Calculated properties

## TiZnBi (I4/mmm)
r²SCAN results
lowest optical-branch frequency at the BZ center (negative for an imaginary mode): 67.44 cm^-1

## Sr2PO3N (Pnma), C on O's site, site 8d at 0.23 0.53 0.33
HSE results
trap level Et − Ev (1+/2+): 1.04 eV
trap depth Ec − Et (1+/2+): 4.21 eV
trap level Et − Ev (0/1+): 1.98 eV
trap depth Ec − Et (0/1+): 3.27 eV
trap level Et − Ev (1-/0): 2.11 eV
trap depth Ec − Et (1-/0): 3.14 eV

## Rb2ScInO4 (P-3m1)
r²SCAN results
me* in the ab plane: 0.38 m0
electron effective mass along the c axis: 1.6 m0

## PbCuF4 (I4/mcm)
HSE results
calculated min. direct gap: 4.25 eV
calculated energy gap including spin-orbit interaction: 4.10 eV

## FeV(PO4)2F2 (P-1)
r2SCAN+U and HSE06 results
εs: 19.0

## wurtzite BeSe
r²SCAN results
me* in the ab plane: 0.48 m0
electron effective mass along the c axis: 0.29 m0

## RaMnN2 (Cmce)
r²SCAN results
average spin moment per Mn atom including induced moments: 2.37 Bohr magnetons

## monoclinic BaCO3 (P21/m), neutral Va(O) (site 1 of 2), 40-atom cell, chemical potentials of the pure elements
GGA-PBEsol results
defect formation enthalpy ΔHf: 4.86 eV